Calculations on Au2Sc8C3N3 [P-3m1, #164] with r²SCAN yield a n(Sc 3d) per atom summed over filled states of 1.7, a Sc 3d-band center vs. EF (occupied states) of -2.72 eV, a n(Au 5d) per atom summed over filled states of 9.7, an Au 5d-band center vs. EF (occupied states) of -5.05 eV, a n(C 2p) per atom summed over filled states of 3.4 and a C 2p-band center vs. EF (occupied states) of -1.53 eV.